Q: What does LDA+U give for Pb3Zn2Se5 (R3m)?
A: The calculated band gap is 0.74 eV.

Task: estimate the GGA-PBEsol result for ordered LiAlS₀.₅Se₁.₅ (C2).
Answer: calculated band gap 2.97 eV

Q: What does HSE06 hybrid DFT give for La7BBr12 (R-3)?
A: The calculated band gap is 0.37 eV.

Q: What does GGA-PBEsol give for Ge1 Ni2 Sr1 (P6₃/mmc)?
A: The calculated band gap is 0.00 eV.

Q: What does HSE06 hybrid DFT give for Ag3 Cs1 P2 Rb2 (R3̄m)?
A: The calculated band gap is 1.92 eV.

Task: estimate the HSE06 hybrid DFT result for Cd2 Mg1 Te3 (Cmc2₁).
Answer: calculated band gap 2.13 eV

Q: What does evGW0@r2SCAN give for chlorine (Cl) (Cmce)?
A: The calculated band gap is 5.86 eV.

Q: What does HSE06 hybrid DFT give for MnAmI6 (C2/m)?
A: The calculated band gap is 0.00 eV.